First-principles data

r²SCAN run on GaIn4As3P2 (R3m) finished: unit-cell volume (hexagonal axes) = 788.0 Å³, number of formula units Z = 3
r²SCAN run on Na2ThGeS4 (P2/m) finished: unit-cell volume = 186.6 Å³, number of atoms in the cell = 8
r²SCAN run on Zr2ZnN (Cmcm) finished: unit-cell volume (16 atoms) = 249.6 Å³, volume per atom = 15.60 Å³
PBE run on In3P2Sb (C2221) finished: unit-cell volume = 707.7 Å³, number of atoms in the cell = 24, volume per atom = 29.49 Å³
rVV10 run on As3PTe6 (Cm) finished: unit-cell volume = 587.7 Å³, number of atoms in the cell = 20, volume per atom = 29.39 Å³
PBE+U run on CuO (cupric oxide) (P4_2/mmc) finished: unit-cell volume (Z = 2) = 44.11 Å³, volume per atom = 11.03 Å³
MACE-MPA-0 (machine-learned potential) run on NiCoAl (F-43m) finished: unit-cell volume (Z = 4) = 166.6 Å³, volume per atom = 13.88 Å³
LDA run on Ti2CO2 (I-4m2) finished: unit-cell volume = 118.8 Å³, number of formula units Z = 2
r²SCAN run on Cs2PbSF2 (Pmn2_1) finished: unit-cell volume (12 atoms) = 329.5 Å³
HSE06 run on AuCu2Zn (P4/mmm) finished: unit-cell volume (Z = 1) = 55.92 Å³
optB88-vdW run on W2SSe3 (C2/m) finished: unit-cell volume = 499.3 Å³, number of formula units Z = 4, volume per atom = 20.81 Å³
r2SCAN+D4 run on N4O9 (Amm2) finished: unit-cell volume (26 atoms) = 400.9 Å³, volume per atom = 15.42 Å³
PBEsol run on Pb2SeTe (Pmc2_1) finished: unit-cell volume = 301.8 Å³, number of formula units Z = 2, volume per atom = 37.72 Å³
r2SCAN+D3(BJ)-ATM+SOC run on Al2Ir (Pmmm) finished: unit-cell volume = 84.08 Å³, number of atoms in the cell = 6, volume per atom = 14.01 Å³
PBEsol run on FeCoNi2 (F-43m) finished: unit-cell volume (Z = 4) = 171.0 Å³
r²SCAN run on Nb11Mo (Immm) finished: unit-cell volume (Z = 2) = 426.9 Å³
PBEsol run on BaLa2YRu (P4/mmm) finished: unit-cell volume (5 atoms) = 172.3 Å³
PBEsol run on TaAsO (P2_1/c) finished: unit-cell volume (Z = 4) = 182.6 Å³
r²SCAN run on Ag3(PF6)Te (R-3) finished: unit-cell volume (hexagonal axes, 33 atoms) = 525.7 Å³
PET-OMAD-S (machine-learned potential) run on Ba2TiTe4 (I4/mmm) finished: unit-cell volume (Z = 2) = 486.3 Å³
r2SCAN+rVV10 run on TlPbPSe4 (Pna2_1) finished: unit-cell volume = 785.7 Å³, number of atoms in the cell = 28
PBEsol run on Pt5Cu (Amm2) finished: unit-cell volume = 175.1 Å³, number of atoms in the cell = 12
r²SCAN run on ScGa4N5 (R3m) finished: unit-cell volume (hexagonal axes) = 347.1 Å³, number of atoms in the cell = 30, volume per atom = 11.57 Å³
EAM (force field) run on AuCuAl4 (I422) finished: unit-cell volume = 207.1 Å³, number of atoms in the cell = 12